formula  symmetry  case  functional  remark  surface electron affinity χ [eV]  observed
AlBa$_2$InSe$_5$  Cmc2$_1$  (010)-oriented surface, Se-terminated, with Se and Al beneath, from the bulk band edges  r2SCAN+rVV10  -  4.44  -
Ca$_3$S$_4$Sn  P4/mmm  (001)-oriented surface, terminated by half a layer of SnS, with CaS beneath, from the bulk band edges  r²SCAN  -  3.62  -
spinel MgSe$_4$Y$_2$  -  (100)-oriented surface, terminated by half a layer of Mg, with Y$_2$Se$_4$ beneath, from the bulk band edges  HSE06  -  3.75  -
YSe2  P21/c  (100) surface, ending in Se over Y, from the bulk band edges  HSE06  -  4.94  -
rock-salt CdS  Fm$\bar{3}$m  (311)-oriented surface, terminated by half a layer of S, with Cd beneath, from the bulk band edges  HSE06  -  4.83  CdS (P63mc): surface electron affinity 4.5 eV (n-type)
β-BaF$_6$Zr  -  (111)-oriented surface, terminated by F (out of BaF$_2$), with F, BaF (out of BaF$_2$) and Zr beneath, from the bulk band edges  HSE06  -  1.51  -
Na$_2$O$_8$PTmW  Ibca  (001)-oriented surface, terminated by 2 O, with W beneath, from the bulk band edges  HSE06  4f levels left out  2.29  -
K2TeOF4  Cmcm  (001) surface, ending in 2 F over K2TeO, from the bulk band edges  HSE06  -  1.51  -
Nd$_2$S$_5$U  Pnma  (110)-oriented surface, S-terminated, with 2 S beneath, from the bulk band edges  r²SCAN  4f levels left out  4.52  -
CuAlTeS  Cc  (010) surface, ending in Cu over TeS, from the bulk band edges  HSE06  -  3.42  -
As$_2$LaLi$_3$  P$\bar{3}$m1  (01$\bar{1}$2)-oriented surface, As-terminated, with Li beneath, from the bulk band edges  r²SCAN  -  3.37  -
HKNO$_2$P  R$\bar{3}$  (10$\bar{1}$1)-oriented surface, O-terminated, with KO beneath, from the bulk band edges  r²SCAN  -  0.75  -
Al$_3$CuP$_2$Se$_2$  P$\bar{4}$m2  (001)-oriented surface, terminated by half a layer of Cu, with Se beneath, from the bulk band edges  r²SCAN  -  3.62  -
Cu4Mo5O17  P-1  (1-10) surface, ending in O over Cu, O and 2 O, from the bulk band edges  r²SCAN  -  4.89  -
BaPdTe  P6$_3$/mmc  (10$\bar{1}$2)-oriented surface, PdTe-terminated, with 2 Ba beneath, from the bulk band edges  HSE06  -  2.43  -
half-Heusler RhSbTi  -  (100)-oriented surface, TiSb-terminated, with Rh beneath, from the bulk band edges  r²SCAN  -  3.37  -